{"compound": "α-carbon monoxide", "space_group": "P213", "system": "under 1.5 GPa pressure", "method": "r2SCAN+D3(BJ)-ATM", "V/N [Å³/atom]": 16.9}